MoScSi (space group Pnma) | r²SCAN | C44: 115 GPa | C55: 83.6 GPa | C66: 114 GPa